Simulation summary

Task: estimate the r²SCAN result for LiNiZnSb in F-43m.
Answer: total spin moment 0.00 μB/formula unit

Task: estimate the BEEF-vdW result for tetragonal Cr2NiPtN in No. 123 (remark: another spin order may be lower).
Answer: magnetic moment 4.25 μB per formula unit

Q: What does HSE06 give for monoclinic LiLa(CN2)2 in No. 11?
A: The magnetic moment per formula unit is 0.00 μB.

Q: What does r²SCAN give for orthorhombic LiSr2US5 in No. 36?
A: The total magnetic moment per formula unit is 0.00 μB.